At the DFT-PBEsol level, Cu2Sr3BaO6 in No. 5 (remark: doubtful: it relaxed to a cell whose proportions differ from the given one's by over 8%) shows a unit-cell volume of 357.3 Å³ and a number of formula units Z of 2.
According to DFT-r2SCAN, InNi2Ba in No. 63 has a unit-cell volume (16 atoms) of 383.2 Å³.
At the PET-OMAD-S (machine-learned potential) level, Sn3YN4 in No. 194 shows a unit-cell volume of 227.2 Å³, a number of atoms in the cell of 16 and a volume per atom of 14.20 Å³.
At the PET-OMAD-S (machine-learned potential) level, TaK2PO6 in No. 225 shows a unit-cell volume (40 atoms) of 419.1 Å³.